Simulation summary

| Crystal | Space group | System | Theory | Result |
|---|---|---|---|---|
| B2Rh5Sc2Ti | P4/mbm, No. 127 | neutral B vacancy (V(B)), at the B-rich extreme | r2SCAN | defect formation energy without geometry optimisation 1.17 eV; Δμ_tot 0.0 μ_B |
| Bi2O2Se3Sr2 | C2/m, No. 12 | neutral Sr vacancy (V(Sr)), at the Sr-rich extreme | r2SCAN | defect formation energy without geometry optimisation 7.80 eV |